Computed values

We ran r²SCAN on spinel magnesium scandium selenide in Fd-3m, no. 227 and found that its cell volume V is 1396 Å³ and its number of formula units Z is 8.
We ran PBE+D3(BJ) on ordered GaSe0.5S0.5 in P-6m2, no. 187 and found that its cell volume V is 183.3 Å³ and its number of atoms in the cell is 8.
We ran r²SCAN on Zr5Sc7 in Cm, no. 8 and found that its cell volume V is 577.7 Å³ and its number of atoms in the cell is 24.
We ran r2SCAN+rVV10 on GeBi2S2Te2 in I-4m2, no. 119 and found that its cell volume V is 411.7 Å³, its number of atoms in the cell is 14 and its volume per atom is 29.41 Å³.
We ran r²SCAN on Ac2O2S in P-3m1, no. 164 and found that its cell volume V is 110.7 Å³, its number of atoms in the cell is 5 and its volume per atom is 22.14 Å³.
When Sn2Au3Pd4 in C2/m, no. 12 is calculated with PET-OMat-S (machine-learned potential), the cell volume V (Z = 2) is 314.3 Å³.
We ran GGA-PBEsol on PdNi4 in Immm, no. 71 and found that its cell volume V (10 atoms) is 113.2 Å³.
When SnRbSb in P3m1, no. 156 is calculated with PET-OMAD-S (machine-learned potential), the cell volume V (Z = 1) is 112.3 Å³ and the volume per atom is 37.44 Å³.
We ran r²SCAN on ordered Sn0.5Si0.5O2 in I4_1/a, no. 88 and found that its cell volume V is 233.7 Å³ and its number of atoms in the cell is 24.
When LiLaC2O6 in C2/c, no. 15 is calculated with r²SCAN, the cell volume V (40 atoms) is 452.8 Å³.
We ran GFN1-xTB (tight binding) on wurtzite aluminum monophosphide and found that its cell volume V (Z = 2) is 86.02 Å³ and its volume per atom is 21.51 Å³.
When Al2Ti in Cmmm, no. 65 is calculated with GGA-PBEsol, the cell volume V (Z = 4) is 186.8 Å³.
When Mn3ZnC in Pm-3m is calculated with r²SCAN, the cell volume V (5 atoms) is 62.80 Å³ and the volume per atom is 12.56 Å³.
When ZnGd2Si3 in P6_3/mmc, no. 194 is calculated with r²SCAN, the cell volume V is 233.0 Å³, the number of formula units Z is 2 and the volume per atom is 19.42 Å³.
We ran r2SCAN+U on U5O12Cl in Pmma and found that its cell volume V is 583.6 Å³ and its number of atoms in the cell is 36.
We ran AM05 on BaCu2GeS4 in P3121 and found that its cell volume V is 510.4 Å³, its number of atoms in the cell is 24 and its volume per atom is 21.27 Å³.